DFT results

Q: What does r²SCAN give for CaCo₁₂B₆ (#166)?
A: The saturation magnetic polarisation Js is 0.65 T and the Fermi-level spin polarization is -22 %.